First-principles data

- intermetallic PdCu5Zn6(010) surface in Cmmm, no. 65, 5.7 Å thick film: HSE06 computed band gap 0.00 eV
- MgGeAs2(110) (I-42d)/TlSbTe2(10-11) (R-3m): r2SCAN+rVV10 with HSE06 band edges valence offset (film less substrate) -0.28 eV
- thallium strontium protactinium telluride (Tl3Sr2PaTe6) in C2/m, no. 12: r2SCAN+rVV10 electron density of states mass 19 m_e, effective density of conduction states at 300 K 2e+21 per cm³, distance to the next conduction band 0.07 eV, hole mass 0.55 m_e, hole density of states mass 0.54 m_e, effective density of valence states at 300 K 1e+19 per cm³
- ordered Mg0.5Zn0.5Sn in P4/mmm, no. 123: r2SCAN interband ε2 (0.5 eV) 102, interband ε2 (0.75 eV) 48, interband ε2 (1 eV) 38, interband ε2 (1.25 eV) 23, interband ε2 (1.5 eV) 25, interband ε2 (2 eV) 17
- Fr3Rb2AgSbP in R3m, no. 160, using the Fr3K2AgSbP cell parameters: PBEsol hole mass (harmonic mean over directions) 0.856 m_e
- UNi2P2 in I4/mmm: r2SCAN net magnetic moment 0.00 μB/atom
- C6H12O4S in P21, no. 4: r2SCAN+rVV10 mean Bader charge (C) 0.31 e, mean Bader charge (H) 0.24 e, mean Bader charge (O) -1.19 e, mean Bader charge (S) -0.02 e
- CaY6Bi2MgSe6 in Fm-3m, no. 225: r2SCAN+rVV10 density 5.99 g/cm³, energy above competing phases 112 meV/atom, cohesive energy 4.90 eV/atom, states at Fermi level 0.44 per eV per atom